According to DFT-HSE06, Ni6GaAs (space group P4/mmm) has a calculated bandgap E_g for a single spin orientation of 0.57 eV.